According to DFT-r2SCAN, In15Sn4Bi (P4/mmm) has a real part of the dielectric function at 633 nm of -36 and an imaginary relative permittivity (2nk) at 633 nm of 23. According to DFT-r2SCAN, SrPt3O6 (Cmmm) has a distance to the convex hull of 27 meV per atom, a cohesion energy of 4.76 eV atom⁻¹, a density ρ of 10.33 g cm⁻³ and a ΔEf with SOC of -1.190 eV atom⁻¹.